Crystal & Space group & Functional & Result \\
\hline
HfCo2Ga5 & I4/mmm & DFT-r2SCAN & unit cell volume 227.4 Å³; number of formula units Z 2 \\
ordered Ga0.75Al0.25P0.25As0.75 & Pmm2 & DFT-r2SCAN & unit cell volume 177.2 Å³; number of atoms in the cell 8 \\
ScRh3Ga2 & P-3m1 & DFT-r2SCAN & unit cell volume (6 atoms) 86.16 Å³ \\
LaCdSi & I41md & DFT-r2SCAN & unit cell volume (12 atoms) 302.9 Å³ \\
LiVF6 & Fm-3m & DFT-PBE & unit cell volume (32 atoms) 459.5 Å³; volume per atom 14.36 Å³ \\
In5NAsPSb2 & Pm & DFT-PBEsol & unit cell volume 545.1 Å³; number of formula units Z 2; volume per atom 27.26 Å³ \\
BaLaTi2O6 & Fm-3m & DFT (LDA) & unit cell volume 475.6 Å³; number of formula units Z 4 \\
Ge4HBr3·2H2O & P1 & r²SCAN+rVV10 & unit cell volume (14 atoms) 260.3 Å³ \\
BeCd2HgS4 & I-42m & DFT-PBEsol & unit cell volume (16 atoms) 346.8 Å³ \\
LuTi15O32 & P-4m2 & r²SCANh & unit cell volume (48 atoms) 555.4 Å³ \\
Y3Mg3Au2Al & P-62m & DFT-r2SCAN & unit cell volume (Z = 1) 207.3 Å³; volume per atom 23.03 Å³ \\
GeSi3 & R3m & DFT-PBEsol & unit cell volume (hexagonal axes, 12 atoms) 247.5 Å³ \\